DFT results

denningite-type CuMnTe4O10; r2SCAN+U; vibrational entropy (50 K) 37 J/(mol K); vibrational entropy (100 K) 110 J/(mol K); vibrational entropy (200 K) 251 J/(mol K); vibrational entropy (298 K) 365 J/(mol K); vibrational entropy (600 K) 606 J/(mol K); vibrational entropy (1000 K) 802 J/(mol K)
Cs2SeBr4Cl2 (I4/mmm); r2SCAN+rVV10; vibrational entropy (50 K) 89.1 J/(mol K); vibrational entropy (100 K) 195.3 J/(mol K); vibrational entropy (200 K) 333.0 J/(mol K); vibrational entropy (298 K) 418.5 J/(mol K); vibrational entropy (600 K) 573.3 J/(mol K); vibrational entropy (1000 K) 686.7 J/(mol K)